Crystal & Symmetry & Case & Functional & Calculated bandgap [eV] \\
\hline
Ag1 Ca3 In2 & P4/mmm, No. 123 & - & HSEsol & 0.00 \\
N2 O3 Zr3 & Cmc2_1, No. 36 & - & HSE06 & 4.08 \\
Hf2 In1 N1 Sc1 & P4/mmm, No. 123 & - & r²SCAN & 0.00 \\
Np1 Ra2 S4 & Pbam, No. 55 & - & HSE06 & 2.42 \\
ordered Mg0.8Cd0.2Se & I-4, No. 82 & - & HSE06 & 3.20 \\
Hf2 Ir3 Mg1 & P4/mmm, No. 123 & - & HSEsol & 0.00 \\
P2 Zr1 & P6/mmm, No. 191 & on the lattice of ZrGa2 & HISS & 0.00 \\
K3 O6 Os2 Rb1 & P-3, No. 147 & - & r²SCAN & 1.91 \\